Calculated properties

Ag3Zn2 in I4/mmm; r²SCAN; 11 component of the elastic stiffness tensor in Voigt notation: 139 GPa; 12 component of the elastic stiffness tensor in Voigt notation: 80.3 GPa; 13 component of the elastic stiffness tensor in Voigt notation: 104 GPa; 33 component of the elastic stiffness tensor in Voigt notation: 105 GPa; 44 component of the elastic stiffness tensor in Voigt notation: 59.5 GPa; 66 component of the elastic stiffness tensor in Voigt notation: 32.7 GPa
CuGd$_{2}$O$_{4}$ in Cmce, orthorhombic; r²SCAN; 44 component of the elastic stiffness tensor in Voigt notation: 49.5 GPa; 55 component of the elastic stiffness tensor in Voigt notation: 25.6 GPa; 66 component of the elastic stiffness tensor in Voigt notation: 8.9 GPa
AuPdSe$_{4}$ in P2/m, monoclinic; r²SCAN; 46 component of the elastic stiffness tensor in Voigt notation: -8.7 GPa
Hf7P4 in C2/m; r²SCAN; 11 component of the elastic stiffness tensor in Voigt notation: 202 GPa; 12 component of the elastic stiffness tensor in Voigt notation: 111 GPa; 13 component of the elastic stiffness tensor in Voigt notation: 135 GPa; 22 component of the elastic stiffness tensor in Voigt notation: 256 GPa; 23 component of the elastic stiffness tensor in Voigt notation: 120 GPa; 33 component of the elastic stiffness tensor in Voigt notation: 221 GPa